Simulation summary

Boltzmann equation in PET-MAD, on a structure that the potential relaxed and DFT didn't predicts that YO2H (P2_1/m, no. 11) (temperature: 300) has a phonon ⟨Γ/ω⟩ at room temperature (MLIP, BTE) of 49.74 %.